First-principles data

Crystal & Space group & Theory & Result \\
\hline
C$_{26}$H$_{28}$O$_{4}$ & P$\bar{1}$ & r²SCAN+rVV10 & electron occupation of the 2p subshell per carbon atom 2.8; C 2p-band center vs. VBM (occupied states) -5.05 eV; electron occupation of the 1s subshell per hydrogen atom 0.7; H 1s-band center vs. VBM (occupied states) -5.67 eV; electron occupation of the 2p subshell per oxygen atom 4.3; O 2p-band center vs. VBM (occupied states) -3.95 eV \\
TiZrRb$_{2}$S$_{5}$ & Cmc2$_{1}$ & r²SCAN+rVV10 & electron occupation of the 4p subshell per rubidium atom 6.0; Rb 4p-band center vs. VBM (occupied states) -9.67 eV; electron occupation of the 4d subshell per zirconium atom 2.7; electron occupation of the 3d subshell per titanium atom 2.6; electron occupation of the 3p subshell per sulfur atom 4.8; S 3p-band center vs. VBM (occupied states) -1.74 eV \\
Sn$_{4}$Zn$_{3}$AuBa$_{2}$ & P$\bar{4}$m2 & r²SCAN & electron occupation of the 5p subshell per barium atom 6.0; barycentre of the filled part of the Ba 5p band referenced to the Fermi energy -13.77 eV; electron occupation of the 5d subshell per gold atom 9.7; barycentre of the filled part of the Au 5d band referenced to the Fermi energy -4.71 eV; electron occupation of the 3d subshell per zinc atom 10; barycentre of the filled part of the Zn 3d band referenced to the Fermi energy -7.57 eV \\
In$_{7}$Np & Fm$\bar{3}$m & r²SCAN & electron occupation of the 5p subshell per indium atom 1.7; barycentre of the filled part of the In 5p band referenced to the Fermi energy -3.34 eV \\
InSn2Bi & P4/mmm & r²SCAN+rVV10 & electron occupation of the 5s subshell per indium atom 1.5; barycentre of the filled part of the In 5s band referenced to the Fermi energy -4.34 eV; electron occupation of the 5p subshell per indium atom 1.6; electron occupation of the 5s subshell per tin atom 1.7; barycentre of the filled part of the Sn 5s band referenced to the Fermi energy -6.52 eV; electron occupation of the 5p subshell per tin atom 2.2 \\
Zn$_{3}$Au$_{9}$Y & C2/m & r²SCAN & electron occupation of the 4d subshell per yttrium atom 2.1; barycentre of the filled part of the Y 4d band referenced to the Fermi energy -3.22 eV; electron occupation of the 5d subshell per gold atom 9.8; barycentre of the filled part of the Au 5d band referenced to the Fermi energy -4.72 eV; electron occupation of the 3d subshell per zinc atom 10; barycentre of the filled part of the Zn 3d band referenced to the Fermi energy -7.83 eV \\
SnAgEr & P6$_{3}$mc & r²SCAN & electron occupation of the 5d subshell per erbium atom 2.1; barycentre of the filled part of the Er 5d band referenced to the Fermi energy -2.67 eV; electron occupation of the 4d subshell per silver atom 9.7; barycentre of the filled part of the Ag 4d band referenced to the Fermi energy -5.69 eV; electron occupation of the 5s subshell per tin atom 1.4; barycentre of the filled part of the Sn 5s band referenced to the Fermi energy -8.08 eV \\
Sn$_{2}$InRh$_{2}$ & Pmmn & r²SCAN & electron occupation of the 4d subshell per rhodium atom 8.5; barycentre of the filled part of the Rh 4d band referenced to the Fermi energy -2.65 eV; electron occupation of the 5s subshell per indium atom 1.1; barycentre of the filled part of the In 5s band referenced to the Fermi energy -6.60 eV; electron occupation of the 5p subshell per indium atom 2.0; barycentre of the filled part of the In 5p band referenced to the Fermi energy -4.16 eV \\
IrMnBi$_{2}$O$_{8}$ & Cmmm & r²SCAN+U & electron occupation of the 5d subshell per iridium atom 6.4; barycentre of the filled part of the Ir 5d band referenced to the Fermi energy -4.27 eV; electron occupation of the 2p subshell per oxygen atom 4.9; barycentre of the filled part of the O 2p band referenced to the Fermi energy -4.02 eV \\
RbSbClF3 & P-1 & r²SCAN & electron occupation of the 4p subshell per rubidium atom 6.0; Rb 4p-band center vs. VBM (occupied states) -8.53 eV; electron occupation of the 5s subshell per antimony atom 1.7; Sb 5s-band center vs. VBM (occupied states) -5.70 eV; electron occupation of the 5p subshell per antimony atom 1.3; Sb 5p-band center vs. VBM (occupied states) -3.84 eV \\
In$_{3}$Y$_{9}$C$_{2}$ & P$\bar{3}$m1 & r²SCAN & electron occupation of the 2p subshell per carbon atom 3.3; barycentre of the filled part of the C 2p band referenced to the Fermi energy -2.67 eV \\
Fe$_{2}$ZrLaGe$_{2}$C & Cm & r²SCAN & electron occupation of the 5d subshell per lanthanum atom 2.4; electron occupation of the 4f subshell per lanthanum atom 0.2; barycentre of the filled part of the La 4f band referenced to the Fermi energy -2.22 eV; electron occupation of the 4d subshell per zirconium atom 2.9; barycentre of the filled part of the Zr 4d band referenced to the Fermi energy -2.57 eV; electron occupation of the 3d subshell per iron atom 6.6 \\
MnTeS & F$\bar{4}$3m & r²SCAN & electron occupation of the 3p subshell per sulfur atom 4.7; S 3p-band center vs. VBM (occupied states) -3.47 eV \\
Au$_{5}$Sb$_{4}$ & I4/m & r²SCAN+rVV10 & electron occupation of the 5d subshell per gold atom 9.7; barycentre of the filled part of the Au 5d band referenced to the Fermi energy -4.54 eV; electron occupation of the 5s subshell per antimony atom 1.8; barycentre of the filled part of the Sb 5s band referenced to the Fermi energy -9.47 eV; electron occupation of the 5p subshell per antimony atom 3.4; barycentre of the filled part of the Sb 5p band referenced to the Fermi energy -3.58 eV \\
Pb$_{3}$SrSe$_{4}$ & I4/mmm & r²SCAN+rVV10 & electron occupation of the 6s subshell per lead atom 1.9; Pb 6s-band center vs. VBM (occupied states) -7.45 eV; electron occupation of the 6p subshell per lead atom 1.6; electron occupation of the 4p subshell per selenium atom 4.8; Se 4p-band center vs. VBM (occupied states) -2.25 eV \\
InCdSrCl$_{5}$ & C2/c & r²SCAN+rVV10 & electron occupation of the 4d subshell per cadmium atom 10; Cd 4d-band center vs. VBM (occupied states) -7.64 eV; electron occupation of the 5s subshell per indium atom 2.0; In 5s-band center vs. VBM (occupied states) -1.69 eV; electron occupation of the 5p subshell per indium atom 0.7; electron occupation of the 3p subshell per chlorine atom 5.7 \\
SnMnAg$_{2}$Te$_{4}$ & Pmn2$_{1}$ & r²SCAN+rVV10 & electron occupation of the 4d subshell per silver atom 9.9; Ag 4d-band center vs. VBM (occupied states) -3.95 eV; electron occupation of the 3d subshell per manganese atom 5.4; Mn 3d-band center vs. VBM (occupied states) -3.39 eV; electron occupation of the 5s subshell per tin atom 1.4; Sn 5s-band center vs. VBM (occupied states) -8.27 eV \\
C10H6N2O6Re2 & P21/m & r²SCAN+rVV10 & electron occupation of the 2p subshell per nitrogen atom 2.9; N 2p-band center vs. VBM (occupied states) -5.25 eV; electron occupation of the 1s subshell per hydrogen atom 0.8; H 1s-band center vs. VBM (occupied states) -4.61 eV \\
Pt$_{6}$Sr$_{2}$Ge$_{3}$ & P$\bar{6}$2m & r²SCAN & electron occupation of the 5d subshell per platinum atom 9.1; barycentre of the filled part of the Pt 5d band referenced to the Fermi energy -3.16 eV; electron occupation of the 4s subshell per germanium atom 1.5; barycentre of the filled part of the Ge 4s band referenced to the Fermi energy -9.24 eV; electron occupation of the 4p subshell per germanium atom 2.9; barycentre of the filled part of the Ge 4p band referenced to the Fermi energy -3.87 eV \\
NiSbTe$_{3}$ & C2/m & r²SCAN+rVV10 & electron occupation of the 5s subshell per tellurium atom 1.9; barycentre of the filled part of the Te 5s band referenced to the Fermi energy -11.71 eV; electron occupation of the 5p subshell per tellurium atom 4.2; barycentre of the filled part of the Te 5p band referenced to the Fermi energy -3.45 eV \\
AlAsS$_{3}$ & C2/m & r²SCAN+rVV10 & electron occupation of the 3p subshell per aluminum atom 1.7; electron occupation of the 4s subshell per arsenic atom 1.8; As 4s-band center vs. VBM (occupied states) -10.45 eV; electron occupation of the 4p subshell per arsenic atom 2.8; electron occupation of the 3p subshell per sulfur atom 4.5; S 3p-band center vs. VBM (occupied states) -2.60 eV \\
Co$_{2}$HgCsBr$_{8}$ & R$\bar{3}$ & r²SCAN+U+rVV10 & electron occupation of the 4p subshell per bromine atom 5.5; barycentre of the filled part of the Br 4p band referenced to the Fermi energy -1.56 eV \\
InZn$_{2}$Ba$_{2}$ & Cmmm & r²SCAN & electron occupation of the 5p subshell per barium atom 6.0; barycentre of the filled part of the Ba 5p band referenced to the Fermi energy -14.03 eV; electron occupation of the 3d subshell per zinc atom 10; barycentre of the filled part of the Zn 3d band referenced to the Fermi energy -7.47 eV; electron occupation of the 5s subshell per indium atom 1.7; barycentre of the filled part of the In 5s band referenced to the Fermi energy -4.98 eV \\
Ir$_{3}$Ni$_{3}$Mn$_{2}$ & Pmmm & r²SCAN & electron occupation of the 3d subshell per manganese atom 5.6; barycentre of the filled part of the Mn 3d band referenced to the Fermi energy -2.87 eV; electron occupation of the 3d subshell per nickel atom 8.8; barycentre of the filled part of the Ni 3d band referenced to the Fermi energy -2.05 eV; electron occupation of the 5d subshell per iridium atom 8.0; barycentre of the filled part of the Ir 5d band referenced to the Fermi energy -3.46 eV \\